Calculated properties

Task: estimate the r2SCAN result for α-samarium sesquisulfide (space group #62) (at 600 K).
Answer: median mean free path of heat-carrying phonons 11 nm, thermal-conductivity-weighted median phonon group velocity 2.4 km/s and median lifetime of heat-carrying phonons 4.0 ps

Task: estimate the r2SCAN + SOC result for C18H42N4O4 (space group #2).
Answer: valence-band spin splitting 0.00 meV, valence-band spin-splitting coefficient α 0.00 eV Å, energy separation of the spin-split conduction bands 0.00 meV and spin-splitting coefficient α_CB 0.00 eV Å